Calculated properties

compound  space group  theory  remark  energy relative to the I4/mcm structure [meV/atom]
ordered In$_{0.5}$Al$_{0.5}$S  #62  OFR2  doubtful: it includes the strain energy of another functional's geometry  121.7